Computed values

Task: estimate the DFT (PBEsol) result for strontium sulphate [P6222].
Answer: PBEsol (∂P/∂T)_V at 300 K 1.31 MPa/K

Q: What does DFT (PBEsol) give for aluminum monophosphide [P42/mnm]?
A: The PBEsol (∂P/∂T)_V at 300 K is 0.58 MPa/K and the abs(mean α_L) (PBEsol, 300 K) is 2.5 10⁻⁶/K.